compound	space group	system	method	distance from vanadium to the furthest atom in its first coordination sphere [Å]	mean transverse strain ε_trans [%]
Al3V2	C2/m	-1% uniaxial strain along [001]	r²SCAN	2.707	0.294